Calculated properties

We ran r2SCAN on PtLa2CaBa (P4/mmm) and found that its quadrupole coupling size (Ca) is 6.25 MHz, its highest NQR line (Ca) is 1.34 MHz, its field gradient Vzz (La) is -11.2 ×10²¹ V/m², its quadrupole coupling size (La) is 55.6 MHz and its highest NQR line (La) is 11.8 MHz. We ran r2SCAN on Zn8Cu4Hf (I4/mmm) and found that its quadrupole coupling size (Cu) is 9.33 MHz and its highest NQR line (Cu) is 5.38 MHz. We ran r2SCAN on Al2Rh3Zr (P4/mmm) and found that its quadrupole coupling size (Al) is 1.13 MHz and its highest NQR line (Al) is 0.339 MHz. When GaRu2Mg2 (P4/mbm) is calculated with r2SCAN, the quadrupole coupling size (Ru) is 83.6 MHz, the highest NQR line (Ru) is 23.4 MHz, the field gradient Vzz (Ga) is 16.4 ×10²¹ V/m², the field gradient's asymmetry (Ga) is 0.00, the quadrupole coupling size (Ga) is 67.9 MHz and the highest NQR line (Ga) is 34.0 MHz. When SrZnOSe (Cmc21) is calculated with r2SCAN, the quadrupole coupling size (Zn) is 20.7 MHz, the highest NQR line (Zn) is 6.09 MHz, the field gradient Vzz (O) is 7.07 ×10²¹ V/m², the field gradient's asymmetry (O) is 0.55, the quadrupole coupling size (O) is 4.38 MHz and the highest NQR line (O) is 1.25 MHz. When ScMgCuSe3 (Cmcm) is calculated with r2SCAN, the quadrupole coupling size (Mg) is 2.95 MHz, the highest NQR line (Mg) is 0.816 MHz, the field gradient Vzz (Sc) is 1.95 ×10²¹ V/m², the field gradient's asymmetry (Sc) is 0.04, the quadrupole coupling size (Sc) is 10.4 MHz and the highest NQR line (Sc) is 2.22 MHz. When C16H16NO2Ru (P-1) is calculated with r2SCAN+rVV10, the quadrupole coupling size (Ru) is 121 MHz and the highest NQR line (Ru) is 33.3 MHz. When VNiGa2 (P4/mmm) is calculated with r2SCAN, the quadrupole coupling size (Ni) is 16.3 MHz, the highest NQR line (Ni) is 8.17 MHz, the field gradient Vzz (Ga) is 5.65 ×10²¹ V/m², the field gradient's asymmetry (Ga) is 0.87, the quadrupole coupling size (Ga) is 23.4 MHz and the highest NQR line (Ga) is 13.1 MHz.